- Sn2PbGeSe2Te2 (#6), -1.6% biaxial strain in the (001) plane: rVV10 lowest q = 0 optical phonon frequency ν_opt (minus sign if imaginary) 16.89 cm-1
- V3Mo (#225): DFT-LDA lowest q = 0 optical phonon frequency ν_opt (minus sign if imaginary) 235.8 cm-1